Compound & Symmetry & Case & Functional & Remark & Result \\
\hline
Cu2NCl & P-6m2 & - & DFT (PBEsol) & - & DOS within ~0.4 eV of EF 0.772 states/eV per atom; spin polarization near the Fermi level 6.51 %; maximum local spin moment 0.480 μB \\
tetragonal BaLaRu2Ge2 & P4mm, #99 & - & DFT-LDA & - & DOS within ~0.4 eV of EF 0.673 states/eV per atom \\
monoclinic HfZr2PdNi3P4 & Pm, #6 & - & HSE06 hybrid DFT & - & DOS within ~0.4 eV of EF 0.153 states/eV per atom \\
In5P3As2 & C2/m & Ge substituting for P (site 2 of 2), 1 in 9 & DFT (PBEsol) & - & DOS within ~0.4 eV of EF 0.480 states/eV per atom \\
tetragonal ScZrSi & P4/nmm, #129 & - & HSE06 hybrid DFT & - & DOS within ~0.4 eV of EF 0.505 states/eV per atom \\
La4ZnCd2HgSi4 & C2 & at 1.5 GPa & r2SCAN meta-GGA & - & DOS within ~0.4 eV of EF 0.545 states/eV per atom \\
fluorite-type PtSn2 & - & Be-for-Pt substitution, site fraction 1/8 & r2SCAN meta-GGA & - & DOS within ~0.4 eV of EF 0.332 states/eV per atom \\
B2 NiMn & Pm-3m & Ge substituting for Mn, 1 in 16 & r2SCAN+rVV10 & - & DOS within ~0.4 eV of EF 0.519 states/eV per atom; spin polarization near the Fermi level -41.65 %; net spin magnetization integrated over the cell 72.21 μB; maximum local spin moment 3.878 μB \\
hexagonal Sr5InGa5 & P-6m2, #187 & - & r2SCAN+SOC & - & DOS within ~0.4 eV of EF 0.514 states/eV per atom \\
orthorhombic BaAg2GeSi & Fmm2, #42 & - & DFT (PBEsol) & - & DOS within ~0.4 eV of EF 0.377 states/eV per atom; highest Gamma-point phonon wavenumber of the calculated cell 291.2 cm^-1 \\
rhombohedral Sc4AuZnGa2 & R-3m, #166 & neutral Sc-site vacancy (next to 3 Au, 4 Ga and 1 Zn), supercell of 32 atoms & DFT (PBEsol) & - & DOS within ~0.4 eV of EF 0.683 states/eV per atom \\
orthorhombic FeCo5Al6 & Cmmm, #65 & neutral B in an interstitial position, supercell of 36 atoms & r2SCAN meta-GGA & - & DOS within ~0.4 eV of EF 0.300 states/eV per atom \\
CrFe2S4 & P-1 & - & r2SCAN meta-GGA & - & DOS within ~0.4 eV of EF 0.498 states/eV per atom; spin polarization near the Fermi level -6.38 %; maximum local spin moment 2.314 μB \\
triclinic Cu2C3S3 & P-1, #2 & Cd-for-Cu substitution (site 3 of 3), site fraction 1/8 & DFT (PBEsol) & doubtful: the average over energy may be far from the value at the Fermi level itself, and can even change the other way & DOS within ~0.4 eV of EF 0.160 states/eV per atom \\
monoclinic CePd2Al3In5 & Cm, #8 & - & HSE06 hybrid DFT & - & DOS within ~0.4 eV of EF 0.213 states/eV per atom; spin polarization near the Fermi level 0.02 %; maximum local spin moment 1.008 μB \\
trigonal WV2S2Se4 & P3m1, #156 & alternating spin-up and spin-down (11-20) planes & rev-vdW-DF2 & - & DOS within ~0.4 eV of EF 0.546 states/eV per atom; maximum local spin moment 0.001 μB; ΔE with respect to the FM-initialized state 32.96 meV per V atom \\
trigonal Y3Ir2AgIn3 & P31m, #157 & Zn-for-Ir substitution, site fraction 1/6 & HSE06 hybrid DFT & - & DOS within ~0.4 eV of EF 0.436 states/eV per atom \\
orthorhombic YZn2 & Imma, #74 & - & PBEsol+SOC & - & DOS within ~0.4 eV of EF 0.688 states/eV per atom \\
rhombohedral Ag3CuCo2Sn2 & R-3m, #166 & - & DFT (PBEsol) & - & DOS within ~0.4 eV of EF 0.622 states/eV per atom \\
Ca2Ir3ZnGa4 & P-4m2 & neutral Ir-on-Ca antisite, 30-atom cell & r2SCAN meta-GGA & - & DOS within ~0.4 eV of EF 0.430 states/eV per atom \\
monoclinic C6H8As8S8 & C2/m, #12 & under 3 GPa & r2SCAN+D3(BJ) & doubtful: the cells may differ in a second way, such as a distortion that only some of them made, so their differences needn't come from the stated change & DOS within ~0.4 eV of EF 0.268 states/eV per atom \\
orthorhombic Ti6SnPb & Amm2, #38 & - & BEEF-vdW & - & DOS within ~0.4 eV of EF 1.268 states/eV per atom; Ti3Sn–Ti3Pb mixing energy (Cmcm endmembers as reference) 2.392 meV/atom \\
WMoSi2 & P4mm & neutral Mo vacancy, 32-atom cell & HSE06 hybrid DFT & - & DOS within ~0.4 eV of EF 0.298 states/eV per atom \\
monoclinic Hf2Zr3C2N3 & Cm, #8 & neutral N-site vacancy (site 2 of 3), supercell of 30 atoms & DFT (PBEsol) & - & DOS within ~0.4 eV of EF 0.270 states/eV per atom \\